At the r²SCAN level, V3CP (Cmcm) shows a volume of the unit cell of 224.2 Å³ and a number of atoms in the cell of 20.
According to r²SCAN, aluminum nitride (AlN) (Pbca) has a volume of the unit cell (16 atoms) of 173.3 Å³.
According to r²SCAN, FeCo2Ir2 (R3m) has a volume of the unit cell (hexagonal axes) of 192.3 Å³ and a number of atoms in the cell of 15.
At the MS2 level, TlPbGaH6 (P3m1) shows a volume of the unit cell of 121.7 Å³ and a number of atoms in the cell of 9.
At the r²SCAN+rVV10 level, Bi2Cu2InO4Se2 (I4/mmm) shows a volume of the unit cell of 355.5 Å³, a number of formula units Z of 2 and a volume per atom of 16.16 Å³.
At the PET-OMAD-S (machine-learned potential) level, Ag (Fm-3m) shows a volume of the unit cell (4 atoms) of 66.40 Å³.
At the r²SCAN level, Li5PCl2 (R-3m) shows a volume of the unit cell (hexagonal axes) of 434.6 Å³, a number of atoms in the cell of 24 and a volume per atom of 18.11 Å³.
At the PET-OMat-S (machine-learned potential) level, Zr2Fe3Ga (P63/mmc) shows a volume of the unit cell of 178.3 Å³, a number of formula units Z of 2 and a volume per atom of 14.86 Å³.
According to DFT-LDA, Co2SbAsS2 (P21) has a volume of the unit cell (12 atoms) of 176.7 Å³.
According to MACE-MPA-0 (machine-learned potential), Au6As2O6SeS (R3) has a volume of the unit cell (hexagonal axes) of 1012 Å³ and a number of atoms in the cell of 48.
At the GGA-PBEsol level, ordered GeSe0.8Te0.2 (I4/mmm) shows a volume of the unit cell (20 atoms) of 448.3 Å³ and a volume per atom of 22.42 Å³.
At the r²SCAN+D3(BJ)-ATM level, Zr6AgIn (Pm-3) shows a volume of the unit cell of 172.5 Å³ and a number of formula units Z of 1.
At the MACE-MPA-0 (machine-learned potential) level, manganese(III) phosphate (MnPO4) (Cmcm) shows a volume of the unit cell of 278.8 Å³ and a number of atoms in the cell of 24.
According to r²SCAN, ZnSn2TeO8 (C2/m) has a volume of the unit cell of 280.6 Å³ and a number of atoms in the cell of 24.
According to r²SCAN, Hf3CuO (Cmcm) has a volume of the unit cell of 315.0 Å³, a number of atoms in the cell of 20 and a volume per atom of 15.75 Å³.
According to GGA-PBEsol, Na2In3Sn2B4N4 (P-6m2) has a volume of the unit cell (Z = 1) of 297.8 Å³.
At the MS1 level, Ni2Al3In (Pn-3m) shows a volume of the unit cell (12 atoms) of 193.2 Å³ and a volume per atom of 16.10 Å³.
According to GGA-PBEsol, TaRhNiCu (I-4m2) has a volume of the unit cell of 104.8 Å³ and a number of formula units Z of 2.
At the r²SCAN+D3(BJ) level, rock-salt BaSe (Fm-3m) shows a volume of the unit cell (Z = 4) of 290.6 Å³.
According to r²SCAN, HfPdAgAl (F-43m) has a volume of the unit cell of 270.4 Å³ and a number of atoms in the cell of 16.
According to r²SCAN, RbNaAuBi (Ama2) has a volume of the unit cell of 544.0 Å³ and a number of atoms in the cell of 16.
According to GGA-PBEsol, NaLiRu2O6 (C2) has a volume of the unit cell of 221.3 Å³ and a number of formula units Z of 2.
At the r²SCAN+U+rVV10 level, BiCrI6 (C2) shows a volume of the unit cell of 626.9 Å³, a number of formula units Z of 2 and a volume per atom of 39.18 Å³.
At the r²SCAN+rVV10 level, Ba2Ag17 (R-3m) shows a volume of the unit cell (hexagonal axes, 57 atoms) of 1151 Å³.
According to MS-PBEl, Rh5Cu (P4/mmm) has a volume of the unit cell (6 atoms) of 80.04 Å³.
At the r²SCAN level, LaPd4B (P6/mmm) shows a volume of the unit cell (12 atoms) of 198.6 Å³.
According to rVV10, CClAs (I4mm) has a volume of the unit cell (6 atoms) of 189.5 Å³.
At the PBEsol+D3(BJ) level, Cs3KAu2AsP (Pm) shows a volume of the unit cell of 243.9 Å³, a number of formula units Z of 1 and a volume per atom of 30.49 Å³.
According to GGA-PBEsol, YTeBr (P4/nmm) has a volume of the unit cell of 159.5 Å³ and a number of formula units Z of 2.
At the r²SCAN level, Sr2CaAlGe2 (Ibam) shows a volume of the unit cell (Z = 4) of 697.7 Å³ and a volume per atom of 29.07 Å³.
At the CAM-B3LYP level, Ge3Si2 (R-3m) shows a volume of the unit cell (hexagonal axes) of 648.5 Å³ and a number of formula units Z of 6.
At the GGA-PBEsol level, Pb6Sn4Se3STe6 (C2) shows a volume of the unit cell of 1210 Å³, a number of formula units Z of 2 and a volume per atom of 30.25 Å³.